Within PBEsol, Nb3V2Zn (space group Cmmm) is found to have a bulk modulus of 179 GPa.
NbV2B4 (space group Immm) was studied in r2SCAN, where its states at the Fermi level equals 0.37 per eV per atom.
Within r²SCAN with HSE06 band edges, scandium replacing tantalum (Sc<sub>Ta</sub>) in B-tantala (space group C2/c) (Δμ at the growth limit of lowest defect ΔH<sub>f</sub>) (remark: further charges may be stable) is found to have a formation energy with Fermi level in mid gap of 1.38 eV.
Within HSE06, an aluminum–sodium defect pair (Al<sub>Si</sub>–Na<sub>i</sub>) in α-quartz silica (remark: shallow levels aren't counted) is found to have a highest stable charge of 1 e.
Within LDA, L12 CrPt<sub>3</sub> (space group Pm-3m) is found to have a density of states within about 0.2 eV of the Fermi level of 1.136 states/eV per atom, a mean Fermi velocity of 3.282 10⁵ m/s, a spin polarisation near the Fermi level of 58.38 % and a largest spin moment on one atom of 2.549 μB. In the lab, it shows an ordered moment of 2.22 μB (for Cr, 300 K, ordered alloy).
tetragonal Ba<sub>2</sub>OF<sub>2</sub> (space group P4<sub>2</sub>/mcm) was studied in r2SCAN, where its bulk modulus equals 32 GPa.
C12H14N2O (space group P21) was studied in r²SCAN+rVV10, where its shear modulus equals 5.5 GPa, its Young's modulus equals 14.3 GPa, its Poisson ratio equals 0.30, its density equals 1.29 g/cm³, its hydrostatic bulk modulus equals 12.0 GPa and its universal anisotropy index equals 0.73.
Within r2SCAN, monoclinic calcium arsenide CaAs<sub>2</sub> (space group P2<sub>1</sub>/m) (300 K) is found to have a lattice thermal conductivity (a) of 2.3 W/(m K), a lattice thermal conductivity (b) of 5.8 W/(m K) and a lattice thermal conductivity (c) of 2.1 W/(m K).
Within r2SCAN, rhombohedral Na<sub>2</sub>SrGeS<sub>4</sub> (space group R3c) is found to have an energy above hull of 0.0 meV/atom, a cohesive energy of 3.84 eV/atom and a density of 2.96 g/cm³. As measured, it has a density of 2.998 g/cm³ (trigonal, calculated from lattice parameters).
Within r²SCAN+rVV10 and r²SCAN, orthorhombic barium thulium sulfide BaTm<sub>2</sub>S<sub>4</sub> (space group Pnma) is found to have an electron Frohlich coupling of 1.49, an electron polaron binding of 56 meV, an electron polaron mass of 0.64 m_e, a hole Frohlich coupling of 2.18, a hole polaron binding of 83 meV and a hole polaron mass of 1.7 m_e.
Within r2SCAN, tetragonal Zr<sub>4</sub>TiIn<sub>3</sub> intermetallic (space group I4/mmm) is found to have a quadrupole coupling size (Ti) of 32.9 MHz and a highest NQR line (Ti) of 7.04 MHz.
ZnAg2SiTe3S (space group P1) was studied in PET-OMat-S (machine-learned potential), where its volume equals 28.1 Å³/atom.
Within HSE06, a magnesium vacancy defect (Vac<sub>Mg</sub>) in forsterite (magnesium orthosilicate) (Wyck. 4a, frac. coords. 0 0 0) is found to have a transition level above valence band (-1/-2) of 1.81 eV and a transition level below conduction band (-1/-2) of 4.88 eV.
HfMn3Rh4 (space group Im-3m) was studied in r2SCAN, where its field gradient Vzz (Hf) equals 0.00 ×10²¹ V/m², its field gradient Vzz (Mn) equals 0.35 ×10²¹ V/m², its field gradient's asymmetry (Mn) equals 0.00, its quadrupole coupling size (Mn) equals 2.79 MHz, its highest NQR line (Mn) equals 0.837 MHz and its field gradient Vzz (Rh) equals 6.77 ×10²¹ V/m².
Within r2SCAN, Ti11Ni4 (space group P42/mnm) is found to have a largest spin moment within a sphere of 0.33 μB, a mean spin splitting in the top 1 eV of filled states of 0.017 eV, a mean spin splitting in the bottom 1 eV of empty states of 0.020 eV, a largest spin polarisation of a current of 23 % and a best other order less best altermagnet of 0.7 meV per magnetic atom.
Within DD-RSH-CAM with spin-orbit coupling, brannerite-type zinc metavanadate (space group C2/m) is found to have a theoretical excess of the least direct gap over the band gap by DD-RSH-CAM of 0.03 eV.
Within SevenNet-l3i5 (machine-learned potential), fct CoPt ([001] axis strained uniaxially by -1%) is found to have a lowest optical phonon at the zone centre (negative if imaginary) of 137.1 cm⁻¹.
Within r²SCAN+rVV10, triclinic C<sub>16</sub>H<sub>28</sub>Cl<sub>6</sub>MnN<sub>4</sub> (space group P-1) is found to have a mean Bader charge (N) of -1.12 e, a mean Bader charge (H) of 0.25 e, a mean Bader charge (Mn) of 1.43 e, a mean Bader charge (C) of 0.04 e and a mean Bader charge (Cl) of -0.77 e.
rhombohedral sodium nickel fluoride Na<sub>4</sub>NiF<sub>6</sub> (space group R-3c) was studied in r²SCAN+U, where its electron effective mass equals 23.00 m_e.
orthorhombic C<sub>18</sub>H<sub>4</sub>F<sub>10</sub>O<sub>6</sub> (space group Aea2) was studied in r²SCAN+rVV10, where its energy above hull equals 387 meV/atom, its cohesive energy equals 5.28 eV/atom and its density equals 1.98 g/cm³.
Within r2SCAN, orthorhombic titanium copper silicide Ti<sub>3</sub>Cu<sub>4</sub>Si<sub>4</sub> (space group Immm) is found to have a states at the Fermi level of 0.42 per eV per atom.
ZrTe<sub>2</sub> (0001) [P-3m1] on top of Cu (111) [Fm-3m], coincidence cell 4 was studied in r²SCAN+rVV10, where its work of separation equals 1.14 J/m², its shortest distance across equals 2.55 Å and its contact potential equals -0.0228 eV.
tetragonal CeUCu<sub>2</sub>As<sub>2</sub>O<sub>2</sub> (space group P4mm) was studied in r2SCAN, where its sizes of spin moments (with spin-orbit coupling, Ce) equals 0.46 μB, its sizes of spin moments (with spin-orbit coupling, U) equals 1.51 μB and its net spin moment (with spin-orbit coupling) equals 2.09 μB per formula unit.
tetragonal calcium manganese iridium germanide CaMnIrGe<sub>2</sub> (space group I-4m2) was studied in r2SCAN, where its magnetic moment equals 0.00 μB/atom.
Within PBEsol, orthorhombic GaAlBAs<sub>3</sub> (space group Imm2) is found to have a longitudinal speed of sound in a polycrystal of 5.738 km/s, a transverse speed of sound in a polycrystal of 3.324 km/s and an elastic Debye temperature of 408.4 K.
Within r2SCAN, orthorhombic CoIrPd intermetallic (space group Pmmn) is found to have a mean Bader basin volume (Co) of 10.3 Å³, a mean Bader basin volume (Ir) of 15.2 Å³ and a mean Bader basin volume (Pd) of 15.0 Å³.
Within r2SCAN, monoclinic rubidium thorium molybdenum oxide Rb<sub>2</sub>ThMo<sub>3</sub>O<sub>12</sub> (space group C2/c) is found to have an electronic permittivity of 3.31, an ionic permittivity of 6.12, a refractive index of 1.82, a birefringence of 0.100, a reflectance below the gap of 0.084 and an electronic polarisability of 30.9 Å³ per formula unit.
monoclinic BiSbTe<sub>5</sub> (space group Cm) ([010] axis strained uniaxially by -3%) was studied in PET-MAD-S 1.6+D3(BJ) (machine-learned potential), where its volume equals 37.1 Å³/atom.
Within r²SCAN+rVV10, monoclinic Sr<sub>4</sub>Ga<sub>2</sub>Bi<sub>5</sub> intermetallic (space group P2/m) is found to have an interband ε2 (3 eV) of 9.1 and an interband ε2 (5 eV) of 6.7.
tetragonal barium osmium iridium boride Ba<sub>2</sub>OsIr<sub>3</sub>B<sub>4</sub> (space group P-4m2) was studied in Meep, on r²SCAN, where its wire-grid extinction ratio at 248 nm equals 35.2 dB and its wire-grid transmittance at 248 nm equals 44 %.
Within r²SCAN+rVV10 with HSE06 band edges, I41/amd CaCrO4(100) on P21/m V2O5(001) is found to have a valence offset (film less substrate) of 1.59 eV and a conduction offset (film less substrate) of 2.32 eV.
trigonal strontium tin fluoride SrSnF<sub>6</sub> (space group P312) ([11-20]–[1-100] shear strain: +3.6%) was studied in PBEsol, where its lowest optical phonon at the zone centre (negative if imaginary) equals 57.46 cm⁻¹, its mean electronic relative permittivity equals 2.063 and its long-wavelength refractive index (mean over directions) equals 1.436.